First-principles data

compound  space group  theory  result
La2Co3IrP4  P-4m2  r2SCAN meta-GGA  resistivity × MFP, worst axis 41.8 ×10⁻¹⁶ Ω m²
As5UY4  #87  r2SCAN meta-GGA  resistivity × MFP, worst axis 47.1 ×10⁻¹⁶ Ω m²; transport spin polarization -14 %
Ba3NSn  #194  r2SCAN+rVV10  resistivity × MFP, worst axis 48.9 ×10⁻¹⁶ Ω m²; transport spin polarization -53 %
Al2Ga9Mg  #123  r2SCAN meta-GGA  resistivity × MFP, worst axis 8.21 ×10⁻¹⁶ Ω m²
Cs2SbTl3  #15  r2SCAN meta-GGA  resistivity × MFP, worst axis 537 ×10⁻¹⁶ Ω m²
In2LaPtRh  #129  r2SCAN meta-GGA  resistivity × MFP, worst axis 27.7 ×10⁻¹⁶ Ω m²
Bi2Sb2Y5  #64  r2SCAN+rVV10  resistivity × MFP, worst axis 48.3 ×10⁻¹⁶ Ω m²; transport spin polarization 23 %
B5CuNi12  #71  r2SCAN meta-GGA  resistivity × MFP, worst axis 20.8 ×10⁻¹⁶ Ω m²